Calculations on Bi2Sc4InGaN8 (Cmmm) with SevenNet-0 (machine-learned potential) yield a unit-cell volume of 409.9 Å³ and a number of formula units Z of 2.
With DFT-r2SCAN, we obtain for the scandium aluminum oxide Sc3AlO6 (#164) a unit cell volume (Z = 1) of 116.9 Å³ and a volume per atom of 11.69 Å³.
Calculations on BaHF (#216) with DFT-PBE yield a unit-cell volume of 249.3 Å³ and a number of atoms in the cell of 12.
Calculations on the calcium lanthanum palladium arsenide CaLaPd4As4 (#12) with SevenNet-l3i5 (machine-learned potential) yield a unit-cell volume of 394.6 Å³ and a number of atoms in the cell of 20.
With DFT-r2SCAN, we obtain for Ag2Co6CuIrAl6 (#107) a cell volume V (Z = 2) of 424.9 Å³.
With r2SCAN+rVV10, we obtain for the Hf-Ti-Mn-Rh compound HfTiMnRh (#99) a cell volume V (4 atoms) of 59.57 Å³.
Calculations on Li6Sb2Se5S (#1) with PET-OMat-S (machine-learned potential) yield a cell volume of 322.0 Å³ and a number of formula units Z of 1.
Calculations on the Ni-Cu-Au compound Ni6CuAu (#10) with EAM (force field) yield a conventional cell volume (Z = 1) of 94.42 Å³.
Calculations on Na6AsPS4Se4 (P1) with PET-OMAD-S+D3(BJ) (machine-learned potential) yield a unit cell volume (16 atoms) of 334.8 Å³.
With DFT-r2SCAN, we obtain for the Ba-Rh-Sn compound Ba3Rh4Sn4 (#217) a unit cell volume (22 atoms) of 563.9 Å³ and a volume per atom of 25.63 Å³.
Calculations on VCo2 (P-3m1) with DFT-PBEsol yield a volume of the conventional unit cell (3 atoms) of 32.81 Å³.
With Hartree-Fock, we obtain for Cd4HgSTe4 (R3m) a unit cell volume (hexagonal axes, 30 atoms) of 1082 Å³.